Calculated properties

| Compound | Space group | System | Functional | Remark | Result |
|---|---|---|---|---|---|
| tetragonal In<sub>2</sub>MgGeN<sub>4</sub> | I-42m | - | r2SCAN + SOC | The undoped crystal's own electrons and holes change the coefficient by 10 μV/K or more up to 10¹⁸ per cm³ at 900 K, and the second set's often at heavier doping and lower temperature too. Those values hang on the gap, and on giving electrons and holes the same relaxation time. r2SCAN usually makes a gap too narrow. HSE06 gives these bands a gap of 1.94 eV | Seebeck coefficient S<sub>a</sub> of the undoped material at 900 K -547 μV/K; intrinsic S<sub>cc</sub>(900 K) -511 μV/K |
| PtSeTe/WSe<sub>2</sub> vdW heterojunction | - | - | r2SCAN+rVV10 | - | interlayer binding energy 15.78 meV/Å²; d<sub>int</sub> 3.675 Å; interface dipole energy -0.012 eV |
| MoZn3 | I4/mmm | - | r²SCAN | - | compression modulus 140 GPa |
| rhombohedral Cs6ZnF8 | R-3, No. 148 | - | HSE | - | computed lowest direct bandgap 7.07 eV; computed fundamental gap including spin–orbit effects 7.07 eV |
| Sc6NiRh5 | Immm | - | r²SCAN | - | absorptive part of the interband relative permittivity at 3 eV 6.7; absorptive part of the interband relative permittivity at 5 eV 13 |
| tetragonal Cu<sub>8</sub>Ni | I4/mmm | - | r²SCAN | - | lattice constant a 7.555 Å; c 3.573 Å; volumetric mass density 9.235 g/cm^3; average nearest-neighbor distance 2.505 Å; average distance between Cu and its 12 nearest neighbours 2.522 Å |
| monoclinic GdSiBO<sub>5</sub> | P2<sub>1</sub>/c | - | HSE | - | computed lowest direct bandgap 6.88 eV; computed fundamental gap including spin–orbit effects 6.66 eV |
| hexagonal AlHfB<sub>4</sub> | P6/mmm | 2 + 2 superlattice | LDA | - | density of electronic states g(E) within roughly 0.4 eV on either side of the Fermi level 0.168 states/eV per atom |
| monoclinic Sn<sub>3</sub>Pb<sub>2</sub>Se<sub>6</sub> | C2/m | - | r2SCAN+rVV10 | - | n(Pb 6s) per atom summed over filled states 1.9; occupied Pb 6s band centre relative to E<sub>F</sub> -7.83 eV; n(Pb 6p) per atom summed over filled states 1.7; n(Sn 5s) per atom summed over filled states 1.7; occupied Sn 5s band centre relative to E<sub>F</sub> -6.33 eV; n(Sn 5p) per atom summed over filled states 1.8 |
| hexagonal BiNa<sub>2</sub>Rb<sub>4</sub>Sb | P-6m2 | - | r2SCAN+rVV10 | - | n(Rb 4p) per atom summed over filled states 6.0; occupied Rb 4p band center relative to the valence band maximum -12.18 eV; n(Bi 6s) per atom summed over filled states 1.8; occupied Bi 6s band center relative to the valence band maximum -9.08 eV; n(Bi 6p) per atom summed over filled states 4.7; occupied Bi 6p band center relative to the valence band maximum -0.49 eV |
| BaSiO3 | R-3m | - | r²SCAN | - | effective longitudinal optical phonon frequency 70 meV |
| rhombohedral ordered SnS<sub>0.2</sub>Te<sub>0.8</sub> | R-3m | - | r²SCAN | - | E<sub>f</sub> -0.3 eV/atom |